Calculated properties

| formula | space group | system | functional | remark | result |
|---|---|---|---|---|---|
| Rb2YScSe4 | P2/m | +1.2% uniaxial strain along [001] | mTASK | - | calculated direct gap Eg,dir 3.039 eV |
| Sr3(BO3)2 | Pnnm | - | r2SCAN | - | hole self-trapping energy 0.70 eV; STH level depth 1.89 eV |
| Cs2AgAuBr2Cl4 | I4/mmm | - | r²SCAN+rVV10 shifted to the HSE06 gap | - | calculated energy difference ΔE (absorption onset minus band gap) 0.12 eV; threshold energy for direct absorption of 10 per micrometer 1.18 eV; direct optical absorption coefficient α at λ = 589 nm 36 per μm; maximum theoretical PV efficiency for a 0.5-micrometer-thick absorber (direct absorption only) 28.2 % |
| K2CeThSe4 | P2/m | - | r²SCAN+rVV10 | - | absolute value of the spin moment μS at the Ce site (SOC included) 1.13 μB |
| Rb3CuO2 | P21/c | temperature: 300 | r²SCAN+U | - | maximum directional κL at 300 K from the r2SCAN+U phonon Boltzmann transport equation 0.86 W/(m·K); orientation-averaged κph at 300 K with all elements monoisotopic (Boltzmann transport, r2SCAN with a Hubbard U correction) 0.77 W/(m·K); four-phonon contribution to the total scattering rate of heat-carrying phonons at 300 K (BTE, r2SCAN+U) 18.2 %; phonon mean free path at 50% cumulative lattice thermal conductivity at 300 K (BTE, r2SCAN+U) 12.1 nm; lattice thermal conductivity along the a axis at 300 K from the Boltzmann transport equation with r2SCAN+U 0.78 W/(m·K); b-axis lattice thermal conductivity κl at T = 300 K from Boltzmann transport theory at the r²SCAN+U level 0.74 W/(m·K) |
| Li2NbS3 | P-1 | - | r2SCAN | - | energy above the ground-state hull 44 meV per atom; atomisation energy per atom 4.44 eV per atom; theoretical density 3.33 g cm⁻³ |
| Ir4N | Pm-3m | - | vdW-DF-cx | - | lowest zone-center optical phonon frequency (negative if imaginary) -333.0 1/cm |
| RbTlNpBr6 | P-31c | - | HSE06 | - | calculated band gap 2.57 eV |
| BiPd2F8 | C2/m | - | r²SCAN+rVV10 | - | incompressibility 48 GPa |
| Ca2PdF6 | Cmce | electron carriers | r²SCAN + spin-orbit coupling | The electrons are so heavy that they may hop rather than move in bands, which the calculation assumes | Seebeck coefficient at 600 K and a carrier concentration of 1e+18 cm⁻³ -836 μV K⁻¹; Seebeck coefficient at 600 K and a carrier concentration of 1e+19 cm⁻³ -638 μV K⁻¹; Seebeck coefficient at 600 K and a carrier concentration of 1e+20 cm⁻³ -439 μV K⁻¹; Seebeck coefficient at 600 K and a carrier concentration of 1e+21 cm⁻³ -236 μV K⁻¹ |
| LaCu4Al6 | P-6m2 | - | r2SCAN | - | incompressibility 107 GPa |
| MgMnRhPt | F-43m | - | r2SCAN | - | Mn local moment 3.98 μB; Rh local moment 0.44 μB; Pt local moment 0.26 μB |